{"formula": "I₆NiTc", "sg": "P3̄1m, trigonal", "xc": "r2SCAN+U+rVV10", "effective mass of electrons [m_0]": 1.80}
{"formula": "TlMgInCl6", "sg": "P-31c", "xc": "r2SCAN+rVV10", "effective mass of electrons [m_0]": 0.97}
{"formula": "BaCuF₆", "sg": "P1̄, triclinic", "xc": "r²SCAN", "effective mass of electrons [m_0]": 6.40}
{"formula": "O₂SSc₂", "sg": "P3̄m1, trigonal", "xc": "PBEsol", "effective mass of electrons [m_0]": 0.78}
{"formula": "CaMgP₂Se₆", "sg": "R3, rhombohedral", "case": "nanosheet, 3-layer-thick film", "xc": "rVV10", "effective mass of electrons [m_0]": 0.49}
{"formula": "C₂₆H₁₈Se₂", "sg": "P1̄, triclinic", "xc": "rVV10", "remark": "doubtful: the cell isn't fully relaxed", "effective mass of electrons [m_0]": 8.22}
{"formula": "RbHgIrCl6", "sg": "P312", "xc": "r2SCAN+rVV10", "effective mass of electrons [m_0]": 1.30}
{"formula": "PbNp2O8", "sg": "C2/m", "xc": "r²SCAN", "effective mass of electrons [m_0]": 27.00}
{"formula": "F₆SrTi", "sg": "R3̄m, rhombohedral", "xc": "PBEsol", "effective mass of electrons [m_0]": 4.42}
{"formula": "S₂Te", "sg": "R3̄m, rhombohedral", "xc": "r2SCAN+rVV10", "effective mass of electrons [m_0]": 0.20}
{"formula": "Fr4CmO4", "sg": "C2/m", "xc": "r2SCAN+rVV10", "effective mass of electrons [m_0]": 8.80}
{"formula": "CrHf₂K₂Se₆", "sg": "C2/m, monoclinic", "xc": "r2SCAN+rVV10", "effective mass of electrons [m_0]": 1.80}
{"formula": "CsVBr3", "sg": "P63/mmc", "xc": "r2SCAN+U+rVV10", "effective mass of electrons [m_0]": 4.40}
{"formula": "CsS₂Sc", "sg": "R3̄m, rhombohedral", "xc": "r2SCAN+rVV10", "effective mass of electrons [m_0]": 0.55}
{"formula": "SrCaAuSb", "sg": "F-43m", "xc": "rSCAN", "effective mass of electrons [m_0]": 0.16}
{"formula": "Tl2Ca4O6(CO3)", "sg": "Imm2", "xc": "r²SCAN", "effective mass of electrons [m_0]": 0.60}
{"formula": "C₄H₅BrClN₃", "sg": "P1̄, triclinic", "xc": "r2SCAN+rVV10", "effective mass of electrons [m_0]": 3.72}
{"formula": "CdMg₂O₅Zn₂", "sg": "I4̄m2, tetragonal", "xc": "LMBJ", "effective mass of electrons [m_0]": 0.45}
{"formula": "Ca2AlSbO6", "sg": "C2/m", "xc": "r²SCAN", "effective mass of electrons [m_0]": 0.48}
{"formula": "inverse spinel Al₂NiO₄", "sg": "Imma, orthorhombic", "xc": "r2SCAN+U", "effective mass of electrons [m_0]": 5.00}
{"formula": "As₂BaNa₂Sr", "sg": "P4̄m2, tetragonal", "xc": "LDA (VWN)", "effective mass of electrons [m_0]": 0.17}
{"formula": "AsNSr₃", "sg": "Pnma, orthorhombic", "xc": "r2SCAN+rVV10", "effective mass of electrons [m_0]": 0.54}
{"formula": "NpO₈PbTe₂", "sg": "C2/m, monoclinic", "xc": "r2SCAN+rVV10", "effective mass of electrons [m_0]": 4.20}
{"formula": "BaCoLi₂O₄", "sg": "I4̄2m, tetragonal", "xc": "r2SCAN+U", "effective mass of electrons [m_0]": 4.10}